Simulation summary

1. IrWO5 [Pm]: PET-MAD-S 1.6 (machine-learned potential) conventional cell volume 91.00 Å³, number of atoms in the cell 7, volume per atom 13.00 Å³
2. hcp Mg [P63/mmc]: GGA-PBEsol cell volume V (2 atoms) 44.97 Å³
3. rhombohedral InSe2Y [R3m]: GGA-PBEsol volume of the unit cell (hexagonal axes, 12 atoms) 328.3 Å³
4. Li3MgTcO6 [C2]: r2SCAN+rVV10 unit-cell volume (22 atoms) 203.5 Å³, volume per atom 9.250 Å³
5. Ga4PN3 [P-43m]: r2SCAN+D4 conventional cell volume (Z = 1) 106.1 Å³
6. KHgBr3 [Pm-3m]: r²SCAN unit cell volume 171.2 Å³, number of atoms in the cell 5, volume per atom 34.24 Å³
7. tetragonal AlBGa2N4 [P-42m]: PBEsol+D3 cell volume V (8 atoms) 77.70 Å³
8. B2 IrZr: r²SCAN unit cell volume (2 atoms) 35.68 Å³
9. monoclinic GdLiO2 [P2_1/c]: r²SCAN cell volume V (16 atoms) 217.4 Å³
10. trigonal C2Ge2Ta3 [P-3m1]: r²SCAN unit cell volume (7 atoms) 99.05 Å³, volume per atom 14.15 Å³
11. rhombohedral GaInPSb [R3m]: MACE-MPA-0 (machine-learned potential) volume of the conventional unit cell (hexagonal axes, 12 atoms) 343.9 Å³, volume per atom 28.66 Å³
12. orthorhombic AgAlCoNi [Pmm2]: r2SCAN+rVV10 unit cell volume (4 atoms) 52.27 Å³
13. monoclinic Ga3GdO6 [Cm]: GGA-PBEsol cell volume V 242.1 Å³, number of formula units Z 2, volume per atom 12.10 Å³
14. trigonal BeTe3Zn2 [P3m1]: r²SCAN unit cell volume (6 atoms) 159.7 Å³
15. rhombohedral Mg5STe4 [R3m]: PET-MAD-S 1.6 (machine-learned potential) unit-cell volume (hexagonal axes, 30 atoms) 938.7 Å³, volume per atom 31.29 Å³
16. orthorhombic GeO8Ti3 [C222]: r2SCAN+rVV10 unit cell volume 266.6 Å³, number of formula units Z 2